DFT results

r2SCAN with HSE06 band edges predicts that the Li_Sr defect in SrZn2(AsO4)2 (space group P21/c) has a zero phonon line (electron capture at charge 0) of 3.52 eV, a relaxation energy (electron capture at charge 0) of 1.21 eV, a mean phonon energy (electron capture at charge 0) of 59 meV, a lower bound on the Huang Rhys factor (electron capture at charge 0) of 20.7, a classical barrier to nonradiative capture (electron capture at charge 0) of 1.10 eV and an emission peak if radiative (electron capture at charge 0) of 2.31 eV. r2SCAN with HSE06 band edges predicts that the Ni_Zn defect in BaZnPF (space group P4/nmm) has a zero phonon line (electron capture at charge +1) of 0.87 eV, a relaxation energy (electron capture at charge +1) of 0.28 eV, a mean phonon energy (electron capture at charge +1) of 27 meV, a lower bound on the Huang Rhys factor (electron capture at charge +1) of 10.4, a classical barrier to nonradiative capture (electron capture at charge +1) of 0.31 eV and an emission peak if radiative (electron capture at charge +1) of 0.59 eV. r2SCAN with HSE06 band edges predicts that the Cr_Zn defect in ZnBe3Te4 (space group P-43m) has a zero phonon line (hole capture at charge -1) of 1.37 eV, a relaxation energy (hole capture at charge -1) of 0.15 eV, a mean phonon energy (hole capture at charge -1) of 35 meV, a lower bound on the Huang Rhys factor (hole capture at charge -1) of 4.3, a classical barrier to nonradiative capture (hole capture at charge -1) of 2.47 eV and an emission peak if radiative (hole capture at charge -1) of 1.22 eV. r2SCAN with HSE06 band edges gives the F_Se defect in YScO2Se (space group P21/m) a zero phonon line (hole capture at charge 0) of 2.58 eV. r2SCAN with HSE06 band edges predicts that the V_Se defect in CuMg2AlSe4 (space group I-42m) has a zero phonon line (electron capture at charge +2) of 1.53 eV, a relaxation energy (electron capture at charge +2) of 1.17 eV, a mean phonon energy (electron capture at charge +2) of 14 meV, a lower bound on the Huang Rhys factor (electron capture at charge +2) of 81.6 and a classical barrier to nonradiative capture (electron capture at charge +2) of 0.03 eV. HSE06 hybrid DFT gives a vanadium self-interstitial in zircon-type scandium orthovanadate (remark: further charges may be stable) a zero phonon line (hole capture at charge +2) of 2.46 eV, a relaxation energy (hole capture at charge +2) of 0.72 eV, a mean phonon energy (hole capture at charge +2) of 79 meV, a lower bound on the Huang Rhys factor (hole capture at charge +2) of 9.1, a classical barrier to nonradiative capture (hole capture at charge +2) of 1.06 eV and an emission peak if radiative (hole capture at charge +2) of 1.74 eV. r2SCAN with HSE06 band edges gives the N_O defect in tetragonal perovskite lead titanium oxide (Wyckoff position 2c at (0.5, 0, 0.35)) a zero phonon line (electron capture at charge 0) of 2.43 eV and a mean phonon energy (electron capture at charge 0) of 55 meV. r2SCAN+rVV10 with HSE06 band edges gives the V_Si defect in Cd2GeSiAs4 (space group I-4) (remark: further charges may be stable) a zero phonon line (hole capture at charge -2) of 0.79 eV, a relaxation energy (hole capture at charge -2) of 0.32 eV, a mean phonon energy (hole capture at charge -2) of 13 meV, a lower bound on the Huang Rhys factor (hole capture at charge -2) of 24.2, a classical barrier to nonradiative capture (hole capture at charge -2) of 0.17 eV and an emission peak if radiative (hole capture at charge -2) of 0.47 eV.